Calculated properties

Task: estimate the r2SCAN+rVV10 result for Tl₄SiS₄ [Cc].
Answer: magnetic moment 0.00 μB per formula unit